Computed values

GGA-PBEsol gives GaAl2C (P3m1) a heat of formation of -0.03 eV/atom.
r2SCAN meta-GGA predicts that Ca5Mg (P4/mmm) has a ρph(300 K) in the ab plane of 12.24 micro-ohm cm, a c-axis electron-phonon resistivity at room temperature of 12.18 micro-ohm cm, a λep of 0.179 and a 300 K electron mean free path of 14.86 nm.